DFT results

[r2SCAN] GaAuO₂ (No. 194): density of states effective mass for electrons = 0.42 m0, effective conduction band density of states (300 K) = 6.7e+18 per cm³, CB1–CB2 separation = 1.45 eV, hole eff. mass = 0.67 m0, valence-band density-of-states effective mass = 3.0 m0, NV (300 K) = 1.3e+20 per cm³
[r²SCAN+U] Li4MnSiO6 (C2): density of states effective mass for electrons = 24 m0, effective conduction band density of states (300 K) = 2.9e+21 per cm³, splitting between the lowest CB and the next like-spin CB = 0.06 eV, hole eff. mass = 6.4 m0, valence-band density-of-states effective mass = 8.1 m0, NV (300 K) = 5.8e+20 per cm³
[r²SCAN+rVV10] C₁₀H₁₀ClN₃O₂S (No. 9): density of states effective mass for electrons = 8.7 m0, effective conduction band density of states (300 K) = 6.4e+20 per cm³, CB1–CB2 separation = 0.00 eV, hole eff. mass = 6.1 m0, valence-band density-of-states effective mass = 5.0 m0, NV (300 K) = 2.8e+20 per cm³
[r²SCAN+U] MgFe4(PO4)4 (P1): density of states effective mass for electrons = 24 m0, effective conduction band density of states (300 K) = 2.9e+21 per cm³, splitting between the lowest CB and the next like-spin CB = 0.04 eV, valence-band density-of-states effective mass = 20 m0, NV (300 K) = 2.2e+21 per cm³, E(VB) − E(VB−1) in the spin channel of the valence-band maximum = 0.07 eV